DFT results

Cu5NaS3 (P6_322) by r²SCAN -> cell volume per atom 16.2 Å^3/atom